Simulation summary

With PBEsol+SOC, we obtain for CoNi2Ge3 in P4/mmm, tetragonal (remark: another spin order may be lower) a magnetic moment per formula unit of 0.62 μB.

Calculations on Ge2SiO6 in P42/mnm, tetragonal with r2SCAN+rVV10 yield a net magnetic moment of 0.00 μB/formula unit.

With HSE06 hybrid DFT, we obtain for Mg2SnAs2 in P-3m1, trigonal a total magnetic moment per formula unit of 0.00 μB.

With r2SCAN+rVV10, we obtain for PdTe5Se3 in P3m1, trigonal a net magnetic moment of 0.00 μB per formula unit.

With r2SCAN meta-GGA, we obtain for W2Mn3B5 in Amm2, orthorhombic a magnetic moment per formula unit of 7.5 μB.

With r2SCAN+U, we obtain for MgV2O4 in I41/a, tetragonal a magnetic moment of 0.00 μB per formula unit.

With optB88-vdW, we obtain for Co2PdMn in P21/m, monoclinic (remark: another spin order may be lower) a magnetic moment per formula unit of 2.13 μB.

With r2SCAN meta-GGA, we obtain for Cd3SnSF6 in R3m, rhombohedral a total spin moment per formula unit of 0.00 μB.

Calculations on Ag2MnIn in Fm-3m, cubic with r2SCAN meta-GGA yield a magnetic moment of 4.29 μB/formula unit.

With r2SCAN meta-GGA, we obtain for CaRu3O12 in R3c a total magnetic moment of 2.00 μB/formula unit.

With AM05+SOC, we obtain for PtCo2Pd in P4mm, tetragonal (remark: another spin order may be lower) a total spin moment of 4.06 μB/formula unit.

With DFT-LDA, we obtain for tetragonal rutile VO2 a total magnetic moment of 0.85 μB/formula unit.